Calculated properties

| Formula | Space group | Method | Result |
|---|---|---|---|
| Pb2Cd3SSe4 | Imm2 | GGA-PBEsol | unit cell volume 522.0 Å³; number of formula units Z 2; volume per atom 26.10 Å³ |
| Ti4S5Te3 | P3m1 | DFT-LDA | unit cell volume (12 atoms) 246.6 Å³ |
| orthorhombic ZnGeN2 | Pna21 | BEEF-vdW | unit-cell volume 189.8 Å³; number of formula units Z 4 |
| Pd2ZrTl | Fm-3m | r2SCAN meta-GGA | cell volume 290.7 Å³; number of atoms in the cell 16 |
| Zr4Co4Sb3P | P-43m | GGA-PBE | unit cell volume 216.7 Å³; number of formula units Z 1 |
| LaMn2SiN | Cmcm | r2SCAN meta-GGA | unit cell volume 320.8 Å³; number of atoms in the cell 20 |
| monoclinic InPuBr4 | C2/c | r2SCAN+U | volume of the conventional unit cell 901.2 Å³; number of formula units Z 4; volume per atom 37.55 Å³ |
| hexagonal ScRuP | P-62m | PET-OMat-S (machine-learned potential) | volume of the conventional unit cell (9 atoms) 135.3 Å³ |
| moschelite (HgI) | I4/mmm | r2SCAN+D3(BJ) | cell volume 287.1 Å³; number of atoms in the cell 8 |
| Pb2STe | C2/m | HSE06 hybrid DFT | unit cell volume 242.6 Å³; number of formula units Z 2; volume per atom 30.32 Å³ |
| tetragonal Li2CuGeO4 | P4/nmm | r2SCAN meta-GGA | cell volume V (16 atoms) 185.6 Å³ |
| VMoSiGe3 | Cm | r2SCAN+SOC | unit-cell volume (Z = 4) 343.7 Å³ |